Simulation summary

Formula & Symmetry & Case & Method & Remark & Result \\
\hline
PdTiO4 & I41md & F on O's site, site 8b at 0 0.3 0.5 & r2SCAN with HSE06 band edges & further charges may be stable & number of unpaired electrons per defect of charge +1 0.00; number of unpaired electrons per defect of charge 0 1 \\
Cu$_2$InAlSe$_4$ & I$\bar{4}$, No. 82 & point defect V$_{\mathrm{Al}}$ & r2SCAN with HSE06 band edges & - & number of unpaired electrons per defect of charge -1 2; number of unpaired electrons per defect of charge -2 1 \\
Y$_4$Zr$_3$O$_{12}$ & P$\bar{1}$, No. 2 & point defect V$_{\mathrm{Zr}}$, 2i site at (0.15, 0.6, 0.33) & r2SCAN with HSE06 band edges & - & number of unpaired electrons per defect of charge -2 0.00; number of unpaired electrons per defect of charge -4 0.00 \\
Hf$_3$SnO$_8$ & P2, No. 3 & point defect Al$_{\mathrm{Sn}}$ & r2SCAN with HSE06 band edges & - & number of unpaired electrons per defect of charge +2 1; number of unpaired electrons per defect of charge +1 0.00; number of unpaired electrons per defect of charge 0 1; number of unpaired electrons per defect of charge -1 0.00 \\